Computed values

| Crystal | Functional | Remark | Static dielectric constant |
|---|---|---|---|
| melt-quenched amorphous Ge$_{0.19}$Te$_{0.12}$Se$_{0.47}$S$_{0.22}$ | r2SCAN meta-GGA | a learned potential made the glass | 8.076 |